crystal; symmetry; method; frequency of the lowest Γ-point optical mode (negative values denote imaginary frequencies) [cm-1]
CsRb3Fe2O4; #38; SevenNet-l3i5 (machine-learned potential); 42.78